Computed values

compound  space group  case  functional  result
Zr2ReCN  #129  spin-orbit: if heavy  the Boltzmann equation for a metal (on r2SCAN's electron-phonon coupling, with PBEsol's spin-orbit correction)  resistivity due to phonon scattering at 300 K, calculated with the r2SCAN functional and any correction for spin-orbit interaction 18.08 micro-ohm cm; lowest principal value of ρ_e-ph at 300 K from r2SCAN with any correction for spin-orbit interaction 12.66 micro-ohm cm; ratio of worst-direction to best-direction resistivity in r2SCAN, after any SOC correction 9.94; electron MFP at 300 K (r²SCAN, incl. SOC correction if any) 10.1 nm; Drude momentum relaxation time of electrons at 300 K in r2SCAN, with any spin-orbit coupling correction included 13.8 fs; 300 K resistivity of 8-nm-wide square nanowires from r2SCAN, corrected for spin-orbit interaction where applicable 29.3 micro-ohm cm
NiRu3Al4  P4/mmm  spin-orbit: if heavy  phonons alone in r2SCAN, at 300 K  resistivity due to phonon scattering at 300 K, calculated with the r2SCAN functional and any correction for spin-orbit interaction 12.63 micro-ohm cm; electron MFP at 300 K (r²SCAN, incl. SOC correction if any) 7.8 nm
K2Sc2Se3  R-3m  spin-orbit: if heavy  phonons alone in r2SCAN, at 300 K  resistivity due to phonon scattering at 300 K, calculated with the r2SCAN functional and any correction for spin-orbit interaction 25.45 micro-ohm cm; electron MFP at 300 K (r²SCAN, incl. SOC correction if any) 27.3 nm